Computed values

HSE06+D3 run on As₂O₅ (space group P6₃/mmc) finished: volume of the unit cell (Z = 2) = 239.0 Å³
DFT-PBE run on MgInTe2I (space group P2/m) finished: volume of the unit cell (Z = 1) = 170.8 Å³
BEEF-vdW run on CuRuTi₂ (space group Fm3̄m) finished: volume of the unit cell (16 atoms) = 235.6 Å³
r2SCAN+SOC run on Zr4Si7Ge (space group Cm) finished: volume of the unit cell = 406.7 Å³, number of atoms in the cell = 24
DFT-r2SCAN run on As₂MoNi₉ (space group P4/mmm) finished: volume of the unit cell = 136.9 Å³, number of atoms in the cell = 12, volume per atom = 11.41 Å³
DFT-r2SCAN run on Ba₃Cu₂Pd₂ (space group C2/m) finished: volume of the unit cell = 396.6 Å³, number of formula units Z = 2
PET-OMat-S (machine-learned potential) run on CuInNi (space group P3m1) finished: volume of the unit cell = 43.87 Å³, number of formula units Z = 1
DFT-PBEsol run on Ca₂HfS₂Se₂ (space group I4/mmm) finished: volume of the unit cell = 346.7 Å³, number of atoms in the cell = 14